| compound | space group | functional | valence band edge splitting ΔEv between spin channels [eV] | energy separation between the spin-up and spin-down conduction band minima [eV] |
|---|---|---|---|---|
| EuNbF6 | R-3m | DFT (r2SCAN) | 6.11 | 0.81 |